First-principles data

[PBE+D3] Si3Ge8C (Pm, monoclinic): unit cell volume (12 atoms) = 246.8 Å³, volume per atom = 20.57 Å³
[DFT-PBEsol] Ti2Mo3Ni (P3m1, trigonal): unit cell volume (6 atoms) = 89.47 Å³
[optB86b-vdW] ReSeI (I-4m2, tetragonal): unit cell volume (24 atoms) = 576.2 Å³
[DFT-PBEsol] Ta2VN3 (P-6): unit cell volume = 62.84 Å³, number of formula units Z = 1